Compound  Space group  Method  Remark  Result
BaCaCuIn  R3m, #160  SOGGA11  doubtful: it relaxed to a cell whose proportions differ from the given one's by over 8%  conventional cell volume (hexagonal axes, Z = 3) 503.5 Å³; volume per atom 41.96 Å³
HgAlSbSe  R3m  GGA-PBEsol  -  unit cell volume (hexagonal axes, 12 atoms) 347.7 Å³
AlW  P4/nmm, #129  r²SCAN  -  unit-cell volume 61.36 Å³; number of formula units Z 2
GaIn₃Se₄  Pm3̄m, #221  HISS  -  cell volume V 190.8 Å³; number of formula units Z 1
spinel CoNi₂O₄  Fd3̄m, #227  PBE+U  -  volume of the unit cell (56 atoms) 565.0 Å³; volume per atom 10.09 Å³
AlGa₅In₂P₆Sb₂  Pm, #6  r²SCAN  -  unit cell volume 380.0 Å³; number of formula units Z 1
La5CSe4  I4  HSE06  -  cell volume V 536.9 Å³; number of atoms in the cell 20
Sc₂Se₂Te  R3̄m, #166  r²SCAN+rVV10  -  cell volume V (hexagonal axes, 30 atoms) 772.8 Å³
CTGS (Ca₃Ga₃O₁₄Si₂Ta)  -  r²SCAN  -  cell volume V 283.1 Å³; number of formula units Z 1
CdGeLi₂S₄  Fmm2, #42  PET-MAD-S 1.6 (machine-learned potential)  -  volume of the conventional unit cell (32 atoms) 676.7 Å³
GaS  P6₃mc, #186  PBE+D3(BJ)  -  unit cell volume 344.3 Å³; number of atoms in the cell 16
Al₂Fe₃Si₄  Cmcm, #63  optB88-vdW  -  unit cell volume (36 atoms) 452.2 Å³
CaRhIn  Pnma  GGA-PBE  -  unit-cell volume (Z = 4) 268.1 Å³; volume per atom 22.34 Å³
LaMnRh₂Y  Pmmn, #59  r²SCAN  -  cell volume V (Z = 2) 213.3 Å³; volume per atom 21.33 Å³
Ga5InP6  P3m1  PET-OMat-S (machine-learned potential)  -  volume of the conventional unit cell 261.2 Å³; number of formula units Z 1
CrO₃  Pm3̄m, #221  r²SCAN  not the ground state; doubtful  unit cell volume (4 atoms) 34.41 Å³